Computed values

At the r2SCAN meta-GGA level, SrAg2In (No. 62) shows a formation energy relative to the convex hull of 41 meV atom⁻¹, a cohesive energy of the solid of 2.80 eV per atom, a DOS at the Fermi level of 0.33 per eV per atom, a band-structure Sommerfeld coefficient γ_band of 3.12 mJ/(mol K²) and a calculated density of 6.86 g cm⁻³.